compound & space group & theory & result \\
\hline
rhombohedral ordered GaTe$_{0.5}$Se$_{0.5}$ & R$\bar{3}$m & DFT (PBEsol) & unit cell volume (hexagonal axes) 265.6 Å³; number of atoms in the cell 12; volume per atom 22.13 Å³ \\
PoSSeTeZn$_{4}$ & I$\bar{4}$ & r2SCAN meta-GGA & volume of the conventional unit cell 405.0 Å³; number of formula units Z 2 \\
orthorhombic AlMnZr & Amm2 & r2SCAN meta-GGA & conventional cell volume (Z = 8) 414.2 Å³; volume per atom 17.26 Å³ \\
MnP-type PdSi & Pnma & DFT-LDA & cell volume V 114.2 Å³; number of formula units Z 4 \\
La8CdSn5 & I-4 & r2SCAN+rVV10 & volume of the conventional unit cell 936.0 Å³; number of formula units Z 2 \\
monoclinic CuF2 & P21/c & r2SCAN+D4 & unit cell volume 68.22 Å³; number of atoms in the cell 6 \\
trigonal Mg$_{2}$CaAsSb & P3m1 & r2SCAN meta-GGA & unit cell volume 129.2 Å³; number of formula units Z 1 \\
hexagonal AlAuNd & P$\bar{6}$2m & DFT (PBEsol) & cell volume (Z = 3) 192.1 Å³; volume per atom 21.34 Å³ \\
monoclinic ZnMnP$_{4}$ & P2$_{1}$/c & DFT (PBE) & cell volume 491.3 Å³; number of formula units Z 4 \\
orthorhombic Sc$_{4}$GeSe$_{3}$ & Pmmm & r2SCAN meta-GGA & conventional cell volume (8 atoms) 165.3 Å³; volume per atom 20.66 Å³ \\
Mg2Cd3S4Se & Imm2 & r2SCAN meta-GGA & unit cell volume 498.5 Å³; number of atoms in the cell 20 \\
tetragonal CuPdHf & I4mm & HSE06 hybrid DFT & cell volume 96.61 Å³; number of atoms in the cell 6 \\
InS3 & P1 & HSE06+D3(BJ) & unit-cell volume 192.0 Å³; number of atoms in the cell 8 \\
Si4C3Ge & P63mc & rev-vdW-DF2 & cell volume V 209.6 Å³; number of formula units Z 2 \\
cubic potassium fluoride & Fm$\bar{3}$m & PBE+SOC & unit-cell volume 158.4 Å³; number of formula units Z 4; volume per atom 19.80 Å³ \\
Ag2CuAl & I-4m2 & DFT-LDA & conventional cell volume (8 atoms) 115.2 Å³; volume per atom 14.39 Å³ \\